First-principles data

RhZn5 (Immm)
functional: r2SCAN
remark: metallic, and in good metals electrons carry most of the heat
bulk modulus divided by modulus of rigidity: 2.28
longitudinal wave velocity: 4.94 km/s
shear wave velocity: 2.60 km/s
average sound velocity: 2.91 km/s
Debye temperature θ_D: 363 K
minimum phonon thermal conductivity: 0.99 W m⁻¹ K⁻¹

BPS4 (I222)
functional: r2SCAN+rVV10
bulk modulus divided by modulus of rigidity: 2.04
longitudinal wave velocity: 3.88 km/s
shear wave velocity: 2.11 km/s
average sound velocity: 2.36 km/s
Debye temperature θ_D: 252 K
minimum phonon thermal conductivity: 0.58 W m⁻¹ K⁻¹

La₄InBi intermetallic (C2/c, monoclinic)
functional: r2SCAN
remark: metallic, and in good metals electrons carry most of the heat
bulk modulus divided by modulus of rigidity: 2.13
longitudinal wave velocity: 2.92 km/s
shear wave velocity: 1.57 km/s
average sound velocity: 1.75 km/s
Debye temperature θ_D: 161 K
minimum phonon thermal conductivity: 0.32 W m⁻¹ K⁻¹

Fe₂CoAl intermetallic (Pmmm, orthorhombic)
functional: r2SCAN
remark: metallic, and in good metals electrons carry most of the heat
bulk modulus divided by modulus of rigidity: 2.22
longitudinal wave velocity: 6.10 km/s
shear wave velocity: 3.24 km/s
average sound velocity: 3.62 km/s
Debye temperature θ_D: 473 K
minimum phonon thermal conductivity: 1.4 W m⁻¹ K⁻¹